At the r2SCAN meta-GGA level, tetragonal Ti<sub>2</sub>Ir<sub>6</sub>B (titanium iridium boride) (space group P4/mmm) shows an E<sub>hull</sub> of 103 meV/atom, a cohesion energy of 7.14 eV/atom, a DOS at the Fermi level of 0.33 per eV per atom, an unrenormalized Sommerfeld coefficient γ<sub>0</sub> of 7.11 mJ/(mol K²), a mass density of 16.83 g cm⁻³ and a formation energy with SOC of -0.641 eV/atom. At the r2SCAN meta-GGA level, cubic Pd<sub>13</sub>S<sub>3</sub> (palladium sulfide) (space group Fd-3m) shows an E<sub>hull</sub> of 96 meV/atom, a cohesion energy of 3.99 eV/atom, a DOS at the Fermi level of 0.72 per eV per atom, an unrenormalized Sommerfeld coefficient γ<sub>0</sub> of 27.2 mJ/(mol K²) and a mass density of 10.35 g cm⁻³.